Li6TiY2 [P6/mmm] / DFT-HSE06 (remark: another spin order may be lower) / magnetic moment 1.79 μB/formula unit
CoFe3 [P4/mmm] / DFT-r2SCAN / magnetic moment 9.77 μB/formula unit
BaCo2N2 [I4/mcm] / DFT-r2SCAN (remark: the magnetic order is undecided) / magnetic moment 0.00 μB/formula unit
Pd2VO4 [P42/mbc] / PBE+U / magnetic moment 0.00 μB/formula unit
In3Ru [P42/mnm] / DFT-r2SCAN / magnetic moment 0.00 μB/formula unit
Au3Mo [I4/mmm] / DFT (LDA) (remark: another spin order may be lower) / magnetic moment 0.67 μB/formula unit
Co4Ge5 [P-4c2] / DFT-r2SCAN / magnetic moment 0.01 μB/formula unit
HScTe [P-6m2] / DFT-r2SCAN / magnetic moment 0.00 μB/formula unit